Simulation summary

Formula & Symmetry & Method & Result \\
\hline
PbCdSSe & Pmm2 & PET-MAD-S 1.6 (machine-learned potential) & cell volume V 106.4 Å³; number of formula units Z 1 \\
Pd$_{7}$Ag$_{6}$ & R$\bar{3}$m & r²SCAN & unit cell volume (hexagonal axes, Z = 3) 649.7 Å³ \\